Computed values

[r2SCAN meta-GGA] orthorhombic MgSiN₂ (No. 33), +1.2% axial strain in the [100] direction: lowest optical phonon frequency at Γ (imaginary shown as negative) = 222.3 cm⁻¹, direction-averaged optical dielectric constant = 4.078, directionally averaged long-wavelength refractive index = 2.019